{"compound": "Sr₄Au₂O", "space_group": "I4/mmm", "method": "DFT-r2SCAN", "ε1 at 633 nm": -4.8, "Im(ε) at 633 nm": 4.8}
{"compound": "Na3GaCr2O6", "space_group": "C2/m", "method": "r2SCAN+U shifted to the HSE06 gap", "direct-transition absorption onset at α = 1 × 10⁴ cm⁻¹ [eV]": 5.35, "computed absorption threshold measured from the band-gap energy [eV]": 0.08, "direct-transition absorption onset at α = 10 × 10⁴ cm⁻¹ [eV]": 5.51, "direct absorption coefficient at 589 nm [per μm]": 0.00, "theoretical maximum power conversion efficiency of a 0.5 μm thick solar cell from direct absorption [%]": 0.0}